When intermetallic PdPt₄Cu (No. 123) is calculated with r2SCAN with spin–orbit coupling, the magnetic anisotropy constant is -0.088 MJ/m³, the magnetic anisotropy energy is -0.016 meV per magnetic atom and the spin magnetisation is 0.11 T.
We ran r2SCAN with spin–orbit coupling on Ti2FeNiPd2Al2 (P-4m2) and found that its magnetic anisotropy constant is 0.073 MJ/m³ and its magnetic anisotropy energy is 0.050 meV per magnetic atom.
We ran r2SCAN with spin–orbit coupling on intermetallic Hf₄MnCo₃ (No. 47) and found that its magnetic anisotropy constant is 0.20 MJ/m³, its magnetic anisotropy energy is 0.054 meV per magnetic atom and its spin magnetisation is 0.22 T.
When chromium niobium selenide (CrNb₃Se₆) (No. 1) is calculated with r2SCAN with spin–orbit coupling, the magnetic anisotropy constant is 0.042 MJ/m³, the magnetic anisotropy energy is 0.056 meV per magnetic atom and the spin magnetisation is 0.17 T.
When ScCrRh2 (P4/mmm) is calculated with r2SCAN with spin–orbit coupling, the magnetic anisotropy constant is -0.87 MJ/m³ and the magnetic anisotropy energy is -0.33 meV per magnetic atom.
We ran r2SCAN with spin–orbit coupling on intermetallic Fe₄Pt₅Zn (No. 123) and found that its magnetic anisotropy constant is 4.51 MJ/m³, its magnetic anisotropy field is 9.4 T, its magnetic hardness parameter is 1.98, its bound on the energy product is 288 kJ/m³ and its spin magnetisation is 1.20 T.
We ran r2SCAN with spin–orbit coupling on MnPd4Au3 (I4/mmm) and found that its magnetic anisotropy constant is -0.23 MJ/m³ and its spin magnetisation is 0.44 T.
We ran r2SCAN with spin–orbit coupling on MoNi6Pd (P4/mmm) and found that its magnetic anisotropy constant is 0.22 MJ/m³ and its magnetic anisotropy energy is 0.13 meV per magnetic atom.
When intermetallic ScCrFe (No. 12) is calculated with r2SCAN with spin–orbit coupling, the magnetic anisotropy constant is 0.45 MJ/m³, the magnetic anisotropy energy is 0.067 meV per magnetic atom, the magnetic anisotropy field is 2.8 T, the magnetic hardness parameter is 1.85, the bound on the energy product is 33 kJ/m³ and the spin magnetisation is 0.41 T.
We ran r2SCAN with spin–orbit coupling on LiMn(HPO₄)₂ (No. 18) and found that its magnetic anisotropy constant is 0.64 MJ/m³, its magnetic anisotropy energy is 0.57 meV per magnetic atom, its magnetic anisotropy field is 4.9 T, its magnetic hardness parameter is 2.72, its bound on the energy product is 22 kJ/m³ and its spin magnetisation is 0.33 T.
When barium calcium vanadium fluoride (BaCa₂VF₈) (No. 10) is calculated with r2SCAN with spin–orbit coupling, the magnetic anisotropy constant is 0.071 MJ/m³, the magnetic anisotropy energy is 0.078 meV per magnetic atom and the spin magnetisation is 0.20 T.
We ran r2SCAN with spin–orbit coupling on calcium manganese rhodium silicide (CaMnRhSi₂) (No. 119) and found that its magnetic anisotropy constant is 1.02 MJ/m³, its magnetic anisotropy energy is 0.53 meV per magnetic atom, its magnetic anisotropy field is 6.7 T, its magnetic hardness parameter is 2.94, its bound on the energy product is 30 kJ/m³ and its spin magnetisation is 0.39 T.
When LiFeAs₂O₇ (No. 5) is calculated with r2SCAN with spin–orbit coupling, the magnetic anisotropy constant is 0.057 MJ/m³ and the magnetic anisotropy energy is 0.046 meV per magnetic atom.
When zinc manganese bromide (Zn₂MnBr₆) (No. 72) is calculated with r2SCAN with spin–orbit coupling, the magnetic anisotropy constant is 0.092 MJ/m³ and the magnetic anisotropy energy is 0.16 meV per magnetic atom.
We ran r2SCAN with spin–orbit coupling on intermetallic TaVPt₂ (No. 65) and found that its magnetic anisotropy constant is 0.66 MJ/m³ and its magnetic anisotropy energy is 0.25 meV per magnetic atom.
When manganese titanium oxide (Mn₂Ti₃O₈) (No. 12) is calculated with r2SCAN with spin–orbit coupling, the magnetic anisotropy constant is 0.030 MJ/m³ and the magnetic anisotropy energy is 0.014 meV per magnetic atom.
We ran r2SCAN with spin–orbit coupling on Hf3MnPt12 (P4/mmm) and found that its magnetic anisotropy constant is -0.47 MJ/m³, its magnetic anisotropy energy is -0.74 meV per magnetic atom and its spin magnetisation is 0.23 T.
When Ti2FeIr2CuIn2 (P-4m2) is calculated with r2SCAN with spin–orbit coupling, the magnetic anisotropy constant is 0.98 MJ/m³ and the magnetic anisotropy energy is 0.75 meV per magnetic atom.
We ran r2SCAN with spin–orbit coupling on intermetallic ScHfCo₂ (No. 123) and found that its magnetic anisotropy constant is 0.56 MJ/m³, its magnetic anisotropy energy is 0.11 meV per magnetic atom, its magnetic anisotropy field is 6.6 T, its magnetic hardness parameter is 3.90, its bound on the energy product is 9 kJ/m³ and its spin magnetisation is 0.22 T.
When VCuSn4 (P4/mcc) is calculated with r2SCAN with spin–orbit coupling, the magnetic anisotropy constant is -0.038 MJ/m³ and the magnetic anisotropy energy is -0.030 meV per magnetic atom.
When intermetallic Cr₅Al (No. 65) is calculated with r2SCAN with spin–orbit coupling, the magnetic anisotropy constant is 0.012 MJ/m³, the magnetic anisotropy energy is 0.0012 meV per magnetic atom, the magnetic anisotropy field is 0.067 T, the magnetic hardness parameter is 0.28, the bound on the energy product is 20 kJ/m³ and the spin magnetisation is 0.44 T.
When Pb2MnTeO6 (Fm-3m) is calculated with r2SCAN with spin–orbit coupling, the magnetic anisotropy constant is -0.11 MJ/m³ and the magnetic anisotropy energy is -0.091 meV per magnetic atom.
When indium aluminum chromium oxide (In₂AlCrO₆) (No. 146) is calculated with r2SCAN with spin–orbit coupling, the magnetic anisotropy constant is 0.014 MJ/m³, the magnetic anisotropy energy is 0.0095 meV per magnetic atom and the spin magnetisation is 0.33 T.
When intermetallic Fe₂Co₅Pt₅ (No. 12) is calculated with r2SCAN with spin–orbit coupling, the magnetic anisotropy constant is 3.59 MJ/m³, the magnetic anisotropy energy is 0.51 meV per magnetic atom, the magnetic anisotropy field is 6.7 T, the magnetic hardness parameter is 1.58, the bound on the energy product is 361 kJ/m³ and the spin magnetisation is 1.35 T.